Calculated properties

Compound; Symmetry; System; Functional; Proportion of states on the magnetic ions at the poorer edge of the DMFT band gap, defined as 0 if the gap is absent or set by a broad band [%]
mu-Co7Ta6; -; double counting: fixed, bands: pbesol, kelvin: 600; PBEsol+DMFT at 600 K with a fixed double counting; 0.00
PtCo3; Pm-3m; u: 6.9, double counting: fixed, bands: r2scan, kelvin: 600; r²SCAN+DMFT at 600 K with U = 6.9 eV and a fixed double counting; 0.00